According to rev-vdW-DF2, SrSb3 (C2/m, No. 12) has a theoretical E_gap of 0.0 eV.

According to DFT-HSE06, Ta6O13 (C2/m) has a theoretical E_gap of 0.0 eV.

According to DFT-HSE06, RbNaTlSb (R3m) has a theoretical E_gap of 0.9 eV.

According to DFT-HSE06, Ga2GeSe (I-42d) has a theoretical E_gap of 1.1 eV.

According to DFT-HSE06, Fe2Co3PtNi2 (Cmmm) has a theoretical E_gap of 0.0 eV.

At the DFT-HSE06 level, AuCr2S4 (Fd-3m, No. 227) shows a theoretical E_gap of 0.0 eV.

According to DFT-HSE06, Ra4Ba4PtHf7O24 (P-43m, No. 215) has a theoretical E_gap of 3.6 eV.

At the DFT-HSE06 level, VWMnFe3Al2 (R3m, No. 160) shows a theoretical E_gap of 0.8 eV.